{"formula": "AlCa₈", "sg": "I4/mmm, #139", "xc": "r²SCAN", "ħω_p [eV]": 2.95, "rms Fermi velocity ⟨v_F²⟩^(1/2) [×10⁵ m/s]": 4.33, "product of electrical resistivity ρ and carrier mean free path λ [×10⁻¹⁶ Ω m²]": 26.8, "min. plasma freq. [eV]": 2.86, "plasma frequency along the direction where it is highest [eV]": 3.11, "product of bulk resistivity and mean free path (ρ_0λ) along the optimal axis [×10⁻¹⁶ Ω m²]": 24.9}